Simulation summary

| Formula | Symmetry | Theory | Remark | Net moment [μB per formula unit] |
|---|---|---|---|---|
| MoScB₂ | Pnma, orthorhombic | r²SCAN | - | 0.00 |
| MnS₂ | P4̄m2, tetragonal | GGA-PBE | - | 0.00 |
| Ga₂Mn₆NbGe₄ | P6/mmm, hexagonal | GGA-PBE | - | 11.67 |
| Mn₅Ta₄Y | P4/mmm, tetragonal | r²SCAN | another spin order may be lower | 4.45 |
| Ni₁₃Ce₃B₂ | P6/mmm, hexagonal | r²SCAN | - | 0.24 |
| BrCl | Aem2 | r2SCAN+rVV10 | - | 0.00 |
| CaFeAlO4 | Ccc2 | r²SCAN | - | 0.00 |
| Y3Pt | Pnma | r²SCAN | - | 0.57 |
| Si₂O₅H₂ | Cmc2₁, orthorhombic | r2SCAN+rVV10 | - | 0.00 |
| CoBaSi₂O₆ | P4̄2₁m, tetragonal | r2SCAN+U | the magnetic order is undecided | 0.00 |
| VRhS₃ | P2/m, monoclinic | r2SCAN+rVV10 | - | 0.00 |
| CuGaCr4S8 | F-43m | r²SCAN | - | 0.00 |
| GaMnP₂O₈ | C2, monoclinic | r2SCAN+rVV10 | another spin order may be lower | 4.00 |
| Th3SbAs3 | P4/nmm | r2SCAN+rVV10 | - | 0.00 |
| 1T-TaS₂ | - | vdW-DF3-opt2 | - | 0.00 |
| Ga₄SrO₇ | C2/c, monoclinic | r²SCAN | - | 0.00 |